When Ag6IrF12 (#148) is calculated with DFT (r2SCAN), the Vzz(Ag) is 2.99 ×10²¹ V/m².

When SnSbF5 (#1) is calculated with rev-vdW-DF2, the formation energy from the elements is -2.34 eV/atom.